PNCl2 (space group Cmc21) was studied in r2SCAN+rVV10, where its effective mass of electrons equals 1.93 m_0.